| Compound | Functional | Remark | Calculated gap without tail states [eV] |
|---|---|---|---|
| melt-quenched amorphous silicon-arsenic-tellurium-selenium (5 at.% Si, 18 at.% As, 13.1 at.% Te and 63.9 at.% Se) | r2SCAN+D3 | a learned potential made the glass | 1.533 |